Mn$_5$CoNi in #160 by PET-OMat-S (machine-learned potential) => lowest optical phonon at the zone centre (negative if imaginary) 63.35 cm⁻¹
La$_{11}$Ir$_4$In$_9$ in #65 by DFT (r2SCAN) => states at the Fermi level per eV per atom of its element (La 5d) 0.67, states at the Fermi level per eV per atom of its element (La 4f) 0.089, states at the Fermi level per eV per atom of its element (Ir 5d) 0.36, states at the Fermi level per eV per atom of its element (In 5s) 0.027, states at the Fermi level per eV per atom of its element (In 5p) 0.55
Sc$_{12}$RuAl$_3$ in #123 by DFT (r2SCAN) => electrons outside the atoms per formula unit 0.56
RbH$_2$PO$_4$·H$_2$O in #14 by DFT (r2SCAN) => field gradient Vzz (Rb) 3.41 ×10²¹ V/m², field gradient's asymmetry (Rb) 0.96, quadrupole coupling size (Rb) 11.0 MHz, highest NQR line (Rb) 6.30 MHz, field gradient Vzz (P) -4.05 ×10²¹ V/m², field gradient's asymmetry (P) 0.68
LiAuP2 in Cc, Zn substituting for Au, 1 in 10 by PET-OMat-S+D3(BJ) (machine-learned potential) => substitution energy 0.49 eV
C13H6S12 in P-1 by vdW-DF-cx => computed smallest direct gap 1.098 eV
Ba$_2$Pt$_4$Bi$_3$Sb in #115 by r2SCAN+rVV10 => interband ε2 (3 eV) 9.5, interband ε2 (5 eV) 8.3
P63/mmc V2AlC(0001) on Pm-3m ScPd3(111) by r2SCAN+rVV10 => work of separation 4.77 J/m², shortest distance across 2.67 Å, contact potential 0.509 eV
β1-Ni$_3$Si by DFT (r2SCAN) => nearest neighbours (Ni–Ni) 2.45 Å, nearest neighbours (Ni–Si) 2.45 Å
Y$_3$Mg$_2$Pt$_3$ in #193 by DFT (r2SCAN) => elastic constant (C11) 128 GPa, elastic constant (C12) 64.5 GPa, elastic constant (C13) 52.2 GPa, elastic constant (C33) 129 GPa, elastic constant (C44) 20.0 GPa
Sr$_3$B$_6$O$_{11}$F$_2$ in #4, Li$_\text{Sr}$ defect, site 2a at 0.02 0 0.24 by r2SCAN with HSE06 band edges (remark: further charges may be stable) => zero phonon line (electron capture at charge 0) 5.45 eV, relaxation energy (electron capture at charge 0) 1.61 eV, mean phonon energy (electron capture at charge 0) 101 meV, classical barrier to nonradiative capture (electron capture at charge 0) 2.27 eV, emission peak if radiative (electron capture at charge 0) 3.83 eV, emission width at 300 K (electron capture at charge 0) 0.97 eV
C$_{13}$H$_{11}$Cl$_2$NO$_4$ in #2 by hybrid DFT (HSE06) => computed least direct gap 2.38 eV, computed band gap with spin-orbit coupling 2.29 eV